DFT results

Sr2Pt(OH)8 (#14) by DFT-r2SCAN => molar heat capacity at constant volume at 50 K 48 J/(mol K), molar heat capacity at constant volume at 100 K 116 J/(mol K), molar heat capacity at constant volume at 200 K 213 J/(mol K), molar heat capacity at constant volume at 298 K 272 J/(mol K), molar heat capacity at constant volume at 600 K 355 J/(mol K), molar heat capacity at constant volume at 1000 K 397 J/(mol K)
potassium copper phosphate (KCuPO4) (#64) by DFT-r2SCAN => molar heat capacity at constant volume at 50 K 28.0 J/(mol K), molar heat capacity at constant volume at 100 K 61.6 J/(mol K), molar heat capacity at constant volume at 200 K 100.1 J/(mol K), molar heat capacity at constant volume at 298 K 123.2 J/(mol K), molar heat capacity at constant volume at 600 K 154.7 J/(mol K), molar heat capacity at constant volume at 1000 K 166.6 J/(mol K)
FeSi (Pm-3m) by DFT-r2SCAN => molar heat capacity at constant volume at 50 K 2.0 J/(mol K), molar heat capacity at constant volume at 100 K 13.4 J/(mol K), molar heat capacity at constant volume at 200 K 33.2 J/(mol K), molar heat capacity at constant volume at 298 K 41.0 J/(mol K), molar heat capacity at constant volume at 600 K 47.4 J/(mol K), molar heat capacity at constant volume at 1000 K 49.0 J/(mol K) [lab value: FeSi (P213): heat capacity 11.4 cal/(mol K) (298 K)]
La3Nb2N6 (I4/mmm) by DFT-r2SCAN => molar heat capacity at constant volume at 50 K 51 J/(mol K), molar heat capacity at constant volume at 100 K 114 J/(mol K), molar heat capacity at constant volume at 200 K 188 J/(mol K), molar heat capacity at constant volume at 298 K 223 J/(mol K), molar heat capacity at constant volume at 600 K 258 J/(mol K), molar heat capacity at constant volume at 1000 K 268 J/(mol K)